{"formula": "ordered CsCaP0.5As0.5", "sg": "#99", "xc": "LAK", "unit-cell volume (6 atoms) [Å³]": 218.9}
{"formula": "Ce2 Cu1 Ge4 Rh1", "sg": "#38", "xc": "SevenNet-0 (machine-learned potential)", "volume of the unit cell [Å³]": 315.1, "number of atoms in the cell": 16}
{"formula": "perovskite CaSnO3", "xc": "r2SCAN+rVV10", "cell volume (20 atoms) [Å³]": 245.3}
{"formula": "Mo1 Ta6", "sg": "#139", "xc": "r2SCAN", "conventional cell volume (Z = 2) [Å³]": 247.1}
{"formula": "perovskite KZnF3", "sg": "#221", "xc": "PBE", "volume of the unit cell [Å³]": 70.11, "number of atoms in the cell": 5}
{"formula": "Al1 V4", "sg": "#87", "xc": "r2SCAN", "cell volume V [Å³]": 562.8, "number of atoms in the cell": 40}
{"formula": "C1 O3 Sr1", "sg": "#155", "xc": "LDA", "unit cell volume (hexagonal axes, 15 atoms) [Å³]": 205.2, "volume per atom [Å³]": 13.68}
{"formula": "La2 Nb1 O8 V1", "sg": "#119", "xc": "OFR2", "volume of the unit cell (Z = 2) [Å³]": 373.6, "volume per atom [Å³]": 15.57}
{"formula": "zinc blende ZnPo", "xc": "B3LYP", "unit cell volume [Å³]": 270.0, "number of formula units Z": 4}
{"formula": "Be8 O1 S7", "sg": "#44", "xc": "SevenNet-0 (machine-learned potential)", "conventional cell volume [Å³]": 439.6, "number of formula units Z": 2, "volume per atom [Å³]": 13.74}
{"formula": "Ag1 Au1 Cu1 Pd1", "sg": "#99", "xc": "PET-OMAD-S (machine-learned potential)", "unit cell volume [Å³]": 59.36, "number of atoms in the cell": 4, "volume per atom [Å³]": 14.84}
{"formula": "Cu2 Mg3 Rh1", "sg": "#123", "xc": "r2SCAN", "unit cell volume (6 atoms) [Å³]": 90.42, "volume per atom [Å³]": 15.07}
{"formula": "Cs2NaBiF6", "sg": "P4/mmm", "xc": "AM05", "volume of the unit cell (Z = 1) [Å³]": 208.9}
{"formula": "NaCl-type ThSb", "xc": "r2SCAN+rVV10", "cell volume (8 atoms) [Å³]": 256.2}
{"formula": "Ba2 Pd1 Sr3", "sg": "#71", "xc": "PBEsol", "volume of the conventional unit cell [Å³]": 568.5, "number of formula units Z": 2}
{"formula": "cubic SrZrO3", "xc": "PET-OMAD-S (machine-learned potential)", "unit cell volume [Å³]": 70.33, "number of atoms in the cell": 5}